Calculated properties

PBEsol run on rhombohedral TiMoGe [R3m, #160] finished: unit cell volume (hexagonal axes) = 144.7 Å³, number of atoms in the cell = 9
r²SCAN+rVV10 run on triclinic BiTeS4 [P1, #1] finished: unit cell volume = 2007 Å³, number of formula units Z = 12, volume per atom = 27.87 Å³
HSE06 run on monoclinic Mg2AsN3 [Cc, #9] finished: unit cell volume = 287.5 Å³, number of atoms in the cell = 24, volume per atom = 11.98 Å³
PBEsol run on RbNbWO6 [Imma] finished: unit cell volume (36 atoms) = 556.8 Å³, volume per atom = 15.47 Å³
r²SCAN+D3(BJ) run on monoclinic C16H12S2 [P21, #4] (remark: doubtful: the cell isn't fully relaxed) finished: unit cell volume (60 atoms) = 616.2 Å³
BEEF-vdW run on orthorhombic iron diarsenide (FeAs2) [Pnnm, #58] finished: unit cell volume = 92.89 Å³, number of formula units Z = 2
r²SCAN+rVV10 run on orthorhombic BaCaHgSb2 [Cmc21, #36] finished: unit cell volume = 651.2 Å³, number of formula units Z = 4
vdW-DF-cx run on trigonal La2CI2 [P-3m1, #164] finished: unit cell volume (5 atoms) = 155.1 Å³
PBE+U run on tetragonal Gd2NiGa12 [P4/nbm, #125] finished: unit cell volume (30 atoms) = 562.5 Å³
r²SCAN+D3 run on perovskite potassium metatantalate finished: unit cell volume = 63.10 Å³, number of atoms in the cell = 5
r²SCAN+rVV10 run on orthorhombic Y2BiO5 [Immm, #71] finished: unit cell volume = 237.4 Å³, number of formula units Z = 2
r2SCAN run on triclinic scandium orthotantalate (ScTaO4) [P-1, #2] finished: unit cell volume = 131.8 Å³, number of atoms in the cell = 12